DFT results

Compound, System, Theory, Remark, Result
"interfacial carbon impurity on silicon lattice sites, Pt2Si(001) on Si(001)", 1.69×10¹⁴ per cm², r2SCAN meta-GGA, another sort of site lies lower; the contact is strongly strained; the reference site may not be converged; a lone dopant may differ; an idealized interface; this method failed its lab check, E_seg (from bulk Si) -0.35 eV; bulk-to-interface segregation energy ΔE_seg (Pt2Si bulk reference) -3.88 eV; E(impurity in Pt2Si) − E(impurity in Si) 3.53 eV
Co in place of Ni at the interface of NiSi(001) on Si(001), 1.12×10¹⁴ per cm², HSE06 hybrid DFT, the contact is strongly strained; an idealized interface; the same calculation in r2SCAN failed its lab check, bulk-to-interface segregation energy ΔE_seg (NiSi bulk reference) 0.01 eV
Bi_Si at the GaP/Si(001) heterointerface, 0.84×10¹⁴ per cm², r2SCAN meta-GGA, -, E_seg (from bulk Si) 0.04 eV
Si replacing Al or Ga at the interface of Al0.5Ga0.5As grown on GaAs(001), 1.56×10¹⁴ per cm², HSE06 hybrid DFT, -, bulk-to-interface segregation energy ΔE_seg (GaAs bulk reference) 0.00 eV; bulk-to-interface segregation energy ΔE_seg (Al0.5Ga0.5As bulk reference) 0.00 eV; impurity transfer energy from bulk GaAs to bulk Al0.5Ga0.5As 0.00 eV
Ti→W substitution at the TiC(111)∥4H-SiC(000-1) interface, 0.76×10¹⁴ per cm², r2SCAN meta-GGA, an idealized interface; this method failed its lab check on Si and Ge, bulk-to-interface segregation energy ΔE_seg (TiC bulk reference) 0.39 eV; n-SBH shift relative to the undoped interface 0.04 eV
Zr_Ni at the A-type NiSi2(111)/Si(111) interface, 0.49×10¹⁴ per cm², r2SCAN meta-GGA, another sort of site lies lower; an idealized interface; this method failed its lab check, bulk-to-interface segregation energy ΔE_seg (NiSi2 bulk reference) -1.11 eV; n-SBH shift relative to the undoped interface -0.12 eV
substitutional As on the Si site at the C49-TiSi2(010)/Si(001) interface, 0.84×10¹⁴ per cm², r2SCAN meta-GGA, the contact is strongly strained; the reference site may not be converged; an idealized interface; this method failed its lab check, E_seg (from bulk Si) -1.40 eV; E_interface − E_bulk(C49-TiSi2) of the dopant -1.38 eV
NiGe(101)/Ge(111) junction with Co replacing Ni at the interface, 0.9×10¹⁴ per cm², r2SCAN meta-GGA, an idealized interface; this method failed its lab check, bulk-to-interface segregation energy ΔE_seg (NiGe bulk reference) -0.14 eV; n-SBH shift relative to the undoped interface 0.01 eV
In0.25Ga0.75N on GaN(0001) with H incorporated interstitially at the interface, 2.85×10¹⁴ per cm², r2SCAN meta-GGA, -, bulk-to-interface segregation energy ΔE_seg (GaN bulk reference) -0.57 eV; bulk-to-interface segregation energy ΔE_seg (In0.25Ga0.75N bulk reference) -0.04 eV; impurity transfer energy from bulk GaN to bulk In0.25Ga0.75N -0.53 eV
H as an interstitial at the interface of WSi2(110) on Si(001), 1.12×10¹⁴ per cm², HSE06 hybrid DFT, an idealized interface; the same calculation in r2SCAN failed its lab check, E_seg (from bulk Si) -2.11 eV; bulk-to-interface segregation energy ΔE_seg (WSi2 bulk reference) -1.63 eV; E(impurity in WSi2) − E(impurity in Si) -0.48 eV; n-SBH shift relative to the undoped interface -0.06 eV
interfacial O occupying the N site at the Pd(001)/GaN(0001) contact, 1.42×10¹⁴ per cm², r2SCAN meta-GGA, the reference site may not be converged; a lone dopant may differ; an idealized interface; this method failed its lab check on Si and Ge, bulk-to-interface segregation energy ΔE_seg (GaN bulk reference) -1.65 eV
Sc replacing Ga or In at the interface of In0.5Ga0.5As grown on InP(001), 1.43×10¹⁴ per cm², HSE06 hybrid DFT, -, bulk-to-interface segregation energy ΔE_seg (InP bulk reference) -0.01 eV; bulk-to-interface segregation energy ΔE_seg (In0.5Ga0.5As bulk reference) -0.22 eV; impurity transfer energy from bulk InP to bulk In0.5Ga0.5As 0.20 eV; change in the band discontinuities ΔE_v and ΔE_c (In0.5Ga0.5As minus InP) 0.00 eV
substitutional Ge on the Si site at the C49-TiSi2(010)/Si(001) interface, 1.69×10¹⁴ per cm², HSE06 hybrid DFT, the contact is strongly strained; an idealized interface; the same calculation in r2SCAN failed its lab check, E_seg (from bulk Si) -0.13 eV; E_interface − E_bulk(C49-TiSi2) of the dopant -0.48 eV; ΔE_partition (Si → C49-TiSi2) 0.35 eV
Sc in place of Al or In at the interface of In0.5Al0.5As on InP(001), 1.43×10¹⁴ per cm², HSE06 hybrid DFT, -, bulk-to-interface segregation energy ΔE_seg (InP bulk reference) -0.01 eV; bulk-to-interface segregation energy ΔE_seg (In0.5Al0.5As bulk reference) -0.21 eV; impurity transfer energy from bulk InP to bulk In0.5Al0.5As 0.20 eV; change in the band discontinuities ΔE_v and ΔE_c (In0.5Al0.5As minus InP) 0.00 eV
Be in place of Ge or Si at the interface of Si0.5Ge0.5 on Si(111), 1.95×10¹⁴ per cm², HSE06 hybrid DFT, the alloy is an ordered stand-in, E_seg (from bulk Si) -0.65 eV; bulk-to-interface segregation energy ΔE_seg (Si0.5Ge0.5 bulk reference) 0.06 eV; E(impurity in Si0.5Ge0.5) − E(impurity in Si) -0.71 eV
WSi2(110)/Si(111) interface with Ge substituted for Si, 1.95×10¹⁴ per cm², HSE06 hybrid DFT, the contact is strongly strained; an idealized interface; the same calculation in r2SCAN failed its lab check, E_seg (from bulk Si) -0.04 eV; bulk-to-interface segregation energy ΔE_seg (WSi2 bulk reference) -0.87 eV; E(impurity in WSi2) − E(impurity in Si) 0.83 eV